DFT results

- Co3Ga16 intermetallic (Ccce): r2SCAN meta-GGA average volume of cobalt atoms by Bader partitioning 13.2 Å³, average volume of gallium atoms by Bader partitioning 16.0 Å³
- ordered HgSe0.25S0.75 (P3221), temperature: 300: Boltzmann equation in r²SCAN+rVV10 r2SCAN BTE lattice thermal conductivity at 300 K, averaged over x, y and z 0.84 W/m-K, mean phonon Γ/ω (r2SCAN+vdW, 300 K) 3.5 %, off-diagonal share of the phonon thermal conductivity at 300 K (r2SCAN including dispersion interactions) 19.02 %
- magnesium beryllium tin phosphide (MgBeSn2P4) (I-4): DFT (PBEsol) formation enthalpy -0.24 eV atom⁻¹
- tantalum niobium nitride (TaNb2N3) (P-6m2): r2SCAN meta-GGA compression modulus 342 GPa
- high-pressure orthorhombic tungsten(IV) oxide: r²SCAN+U minimum W–O interatomic distance 1.97 Å
- SmTbO2Se (P3m1): r2SCAN meta-GGA m_n* parallel to the (001) plane 0.57 m0, electron mass parallel to the c-axis 0.80 m0
- calcium nickel silicide (CaNi9Si3) (C2/m): r2SCAN meta-GGA cell volume per atom 11.8 Å³/atom
- barium strontium calcium fluoride (BaSrCaF6) (Imm2): DFT (PBEsol) cell volume per atom 16.1 Å³/atom